DFT results

Formula; Symmetry; Method; Result
HfSnS4 (hafnium tin sulfide); Pmc21, #26; PET-OMAD-S+D3(BJ) (machine-learned potential); "unit-cell volume 252.3 Å³; number of atoms in the cell 12; volume per atom 21.03 Å³"
intermetallic Pd4Au3In2; C2/m, #12; DFT-HSE06; "unit-cell volume 303.5 Å³; number of atoms in the cell 18"
intermetallic Zr3Al2; P42/mnm, #136; DFT-r2SCAN; unit-cell volume (Z = 4) 409.4 Å³
scheelite-type LuVO4; I41/a; r2SCAN+U; "unit-cell volume 271.4 Å³; number of formula units Z 4"
Ho3ScO6 (holmium scandium oxide); R-3, #148; DFT-PBE; unit-cell volume (hexagonal axes, 60 atoms) 848.4 Å³
Hf3Nb4N8; P63/mmc; DFT-r2SCAN; "unit-cell volume 343.2 Å³; number of formula units Z 2; volume per atom 11.44 Å³"
Pd2Pt2GeSi3; Pm, #6; DFT-PBE; unit-cell volume (8 atoms) 124.7 Å³
Sr2Ga3; Fdd2; DFT-r2SCAN; "unit-cell volume 1050 Å³; number of atoms in the cell 40; volume per atom 26.24 Å³"
gamma-TaON; -; DFT-r2SCAN; unit-cell volume (Z = 8) 322.6 Å³
1T-SnSe2; -; DFT (LDA); "unit-cell volume 74.08 Å³; number of formula units Z 1"
Zr2TaW3C3 (zirconium tantalum tungsten carbide); P4/mmm, #123; DFT-r2SCAN; "unit-cell volume 123.2 Å³; number of formula units Z 1"
intermetallic BaRh4Al4; P4/mmm, #123; DFT-r2SCAN; "unit-cell volume 157.9 Å³; number of atoms in the cell 9"
ScPd2Pt; P4/mmm; DFT-r2SCAN; "unit-cell volume 62.80 Å³; number of formula units Z 1"
Ag2BeSiS4; I-42m, #121; DFT-r2SCAN; "unit-cell volume 306.1 Å³; number of formula units Z 2"
Mo4TeS7; R3m, #160; rev-vdW-DF2; "unit-cell volume (hexagonal axes) 683.4 Å³; number of formula units Z 3"
Pd3ZnB (palladium zinc boride); Cc, #9; DFT-r2SCAN; "unit-cell volume (20 atoms) 269.8 Å³; volume per atom 13.49 Å³"
Sc3In2N5 (scandium indium nitride); Immm, #71; PET-MAD-S 1.6 (machine-learned potential); "unit-cell volume 235.9 Å³; number of formula units Z 2"
NaH2OCl; Cmcm; PET-OMat-S (machine-learned potential); "unit-cell volume 579.7 Å³; number of formula units Z 8"
intermetallic NbGa3; I4/mmm, #139; DFT (LDA); "unit-cell volume 120.9 Å³; number of formula units Z 2"
SrLa8Zr7N16 (strontium lanthanum zirconium nitride); P-1, #2; DFT-r2SCAN; unit-cell volume (Z = 1) 481.6 Å³
BaNp2F11 (barium neptunium fluoride); Ima2, #46; r2SCAN+U; "unit-cell volume 1110 Å³; number of formula units Z 4; volume per atom 19.82 Å³"
intermetallic Ba3Ag4In2; C2/m, #12; PET-MAD-S 1.6 (machine-learned potential); "unit-cell volume 547.1 Å³; number of atoms in the cell 18"
Ag2LiScCl6; Fm-3m; MACE-MPA-0 (machine-learned potential); unit-cell volume (40 atoms) 940.1 Å³
intermetallic TaW2Mo; Immm, #71; DFT-PBEsol; unit-cell volume (8 atoms) 127.9 Å³
body-centered cubic V; -; DFT-r2SCAN; unit-cell volume (2 atoms) 26.52 Å³
Sc4CuSeS2; P2/m, #10; DFT-r2SCAN; "unit-cell volume 149.5 Å³; number of formula units Z 1"
Mg2SiGeO6; Cm, #8; DFT-r2SCAN; "unit-cell volume 208.2 Å³; number of atoms in the cell 20"
intermetallic MoRu2Ni; P4/mmm, #123; HSE12; "unit-cell volume 51.65 Å³; number of formula units Z 1; volume per atom 12.91 Å³"
Ba3Er2P4S16; Pbcn, #60; DFT-PBEsol; unit-cell volume (100 atoms) 2394 Å³
intermetallic ZrNi9Zn2; R-3m, #166; DFT-r2SCAN; unit-cell volume (hexagonal axes, 36 atoms) 436.7 Å³
GaMoO3 (gallium molybdenum oxide); R-3, #148; r2SCAN+U; unit-cell volume (hexagonal axes, 30 atoms) 324.6 Å³
GdLuV2O8 (gadolinium lutetium vanadium oxide); I-4m2, #119; DFT-r2SCAN; unit-cell volume (24 atoms) 317.8 Å³